Formula  Space group  Method  Volumetric mass density [g/cm3]  Decomposition energy ΔE_d (compound minus competing phases) [meV atom⁻¹]  Cohesive energy (E_coh) [eV per atom]
In2SnO2  Pbcm  r2SCAN+rVV10  5.83  43  4.12